DFT results

## MgPbSe6Sn4 (P2/m, no. 10)
r²SCAN results
volume of the conventional unit cell (Z = 1): 321.0 Å³